Computed values

| compound | space group | functional | result |
|---|---|---|---|
| AuPtSb2 | #164 | PET-OMat-S (machine-learned potential) | unit cell volume (Z = 1) 92.19 Å³ |
| TiVNi2Al | P42/mnm | PBE | unit-cell volume (Z = 4) 267.4 Å³ |
| Zr2Te3Br | P3m1 | rev-vdW-DF2 | volume of the conventional unit cell 174.0 Å³; number of formula units Z 1 |
| Ti3Si2 | #127 | r²SCAN | cell volume V 151.4 Å³; number of atoms in the cell 10 |
| BiSc3O | #221 | MACE-MPA-0 (machine-learned potential) | unit cell volume 92.21 Å³; number of formula units Z 1; volume per atom 18.44 Å³ |
| NiPdCoFe3 | #38 | PBE | volume of the unit cell 146.5 Å³; number of formula units Z 2; volume per atom 12.21 Å³ |
| Fe3Mn | #123 | PET-OMat-S (machine-learned potential) | volume of the unit cell 44.95 Å³; number of atoms in the cell 4 |
| LaScO3 (lanthanum scandium oxide) | #156 | MACE-MPA-0 (machine-learned potential) | conventional cell volume 209.4 Å³; number of formula units Z 3; volume per atom 13.96 Å³ |
| Ru6GeSi2 | P-62m | PBE | unit-cell volume 125.7 Å³; number of atoms in the cell 9 |
| ordered Cd0.5Zn0.5S | #216 | MACE-MPA-0 (machine-learned potential) | unit-cell volume 1481 Å³; number of atoms in the cell 64 |
| Sn3Si5GeC3 | #8 | LDA | unit cell volume (Z = 2) 430.5 Å³ |
| In2PAs | #31 | PBEsol | unit cell volume 214.1 Å³; number of formula units Z 2 |
| dhcp aluminium | - | r²SCAN | unit cell volume 63.92 Å³; number of atoms in the cell 4 |
| InCu3Au2 | #187 | PBEsol | cell volume V 92.51 Å³; number of formula units Z 1 |
| SnMgCl6 | #148 | r²SCAN | volume of the conventional unit cell (hexagonal axes, Z = 3) 571.3 Å³; volume per atom 23.80 Å³ |
| Ti2CuN3 | #166 | r²SCAN | cell volume (hexagonal axes) 194.6 Å³; number of formula units Z 3 |
| Zn2Cs2O3 | #12 | HSE06 | unit cell volume 375.3 Å³; number of atoms in the cell 14; volume per atom 26.81 Å³ |
| Ta2Pr2O7Cl2 | #12 | r²SCAN | cell volume V 387.7 Å³; number of formula units Z 2 |
| kesterite CZGeS | #82 | HSE06 | unit cell volume (Z = 2) 302.9 Å³ |
| C15 HfCo2 | Fd-3m | r²SCAN | cell volume V (24 atoms) 327.1 Å³ |
| CdSc3C | #221 | SevenNet-l3i5 (machine-learned potential) | volume of the unit cell (Z = 1) 95.07 Å³; volume per atom 19.01 Å³ |
| InPt2La2 | #127 | r²SCAN | unit cell volume (10 atoms) 247.9 Å³ |
| Zn4Mg2Pr | #129 | r²SCAN | volume of the conventional unit cell 268.2 Å³; number of formula units Z 2 |
| Sn2TaSe6 | #12 | rVV10 | volume of the unit cell 482.9 Å³; number of formula units Z 2 |